At the r2SCAN with HSE06 band edges level, the Vac_Sr defect in SrZn2(AsO4)2 in P2_1/c, No. 14 (remark: further charges may be stable) shows a no. of unpaired electrons for defect charge +2 of 0.00, a no. of unpaired electrons for defect charge 0 of 0.00, a no. of unpaired electrons for defect charge -1 of 1 and a no. of unpaired electrons for defect charge -2 of 0.00.
At the r2SCAN+rVV10 with HSE06 band edges level, the Vac_Ag defect in AgMg2InSe4 in I-42m, No. 121 (remark: further charges may be stable) shows a no. of unpaired electrons for defect charge 0 of 1 and a no. of unpaired electrons for defect charge -1 of 0.00.
At the r2SCAN with HSE06 band edges level, the P_S defect in 4H-zinc sulfide (on the 2a site, fractional coordinates 0, 0, 0.19) shows a no. of unpaired electrons for defect charge +2 of 1, a no. of unpaired electrons for defect charge +1 of 0.00, a no. of unpaired electrons for defect charge 0 of 1 and a no. of unpaired electrons for defect charge -1 of 0.00.
At the r2SCAN with HSE06 band edges level, the Ag_Cd defect in AgCd2AlO4 in I-42m, No. 121 (remark: further charges may be stable) shows a no. of unpaired electrons for defect charge 0 of 1 and a no. of unpaired electrons for defect charge -1 of 0.00.
At the r2SCAN with HSE06 band edges level, the Fe_Ge defect in CaGeSiO5 in C2/c, No. 15 (remark: further charges may be stable) shows a no. of unpaired electrons for defect charge +1 of 3, a no. of unpaired electrons for defect charge 0 of 4, a no. of unpaired electrons for defect charge -1 of 5 and a no. of unpaired electrons for defect charge -2 of 4.
At the r2SCAN with HSE06 band edges level, the Vac_La defect in La2MgNiO6 in R-3, No. 148 (remark: further charges may be stable) shows a no. of unpaired electrons for defect charge -1 of 2, a no. of unpaired electrons for defect charge -2 of 1 and a no. of unpaired electrons for defect charge -3 of 0.00.
At the r2SCAN with HSE06 band edges level, the Vac_Sc defect in SrCuScSe2S in Cmcm, No. 63 shows a no. of unpaired electrons for defect charge +1 of 0.00, a no. of unpaired electrons for defect charge -1 of 0.00, a no. of unpaired electrons for defect charge -2 of 1 and a no. of unpaired electrons for defect charge -3 of 0.00.
According to r2SCAN with HSE06 band edges, the Vac_Ba defect in barylite-1O (BaBe2Si2O7) has a no. of unpaired electrons for defect charge -1 of 1 and a no. of unpaired electrons for defect charge -2 of 0.00.
At the r2SCAN+rVV10 with HSE06 band edges level, interstitial Pt in PtS2 in R-3m shows a no. of unpaired electrons for defect charge +1 of 1, a no. of unpaired electrons for defect charge 0 of 0.00, a no. of unpaired electrons for defect charge -1 of 1 and a no. of unpaired electrons for defect charge -2 of 0.00.
According to r2SCAN+rVV10 with HSE06 band edges, Sr on Cs's site in anti-CdCl2-type Cs2O in R-3m has a no. of unpaired electrons for defect charge +1 of 0.00 and a no. of unpaired electrons for defect charge 0 of 1.
At the r2SCAN+rVV10 with HSE06 band edges level, the O_Br defect in BaThBr6 in Pmma, No. 51 (atomic position 4i: 0.07, 0, 0.86) shows a no. of unpaired electrons for defect charge +1 of 0.00, a no. of unpaired electrons for defect charge 0 of 1 and a no. of unpaired electrons for defect charge -1 of 0.00.
At the r2SCAN with HSE06 band edges level, Sc on La's site in orthorhombic LaScO3 in Pnma shows a no. of unpaired electrons for defect charge +2 of 0.00, a no. of unpaired electrons for defect charge +1 of 1, a no. of unpaired electrons for defect charge 0 of 0.00 and a no. of unpaired electrons for defect charge -1 of 1.
According to r2SCAN with HSE06 band edges, the N_O defect in zinc tungstate in P2/c, No. 13 (4g site at (0.24, 0.12, 0.6)) (remark: further charges may be stable) has a no. of unpaired electrons for defect charge +3 of 0.00, a no. of unpaired electrons for defect charge +2 of 1 and a no. of unpaired electrons for defect charge -1 of 0.00.
At the r2SCAN with HSE06 band edges level, the P_Se defect in LiGeSe2 in P-1, No. 2 (atomic position 2i: 0.29, 0.78, 0.4) (remark: further charges may be stable) shows a no. of unpaired electrons for defect charge 0 of 1 and a no. of unpaired electrons for defect charge -1 of 0.00.
At the r2SCAN with HSE06 band edges level, N on S's site in CuInSiS4 in I-4 shows a no. of unpaired electrons for defect charge 0 of 1 and a no. of unpaired electrons for defect charge -1 of 0.00.
According to r2SCAN with HSE06 band edges, the Mg_Ga defect in ordered Ga0.25Al0.75N in Pm, No. 6 (remark: further charges may be stable) has a no. of unpaired electrons for defect charge 0 of 1 and a no. of unpaired electrons for defect charge -1 of 0.00.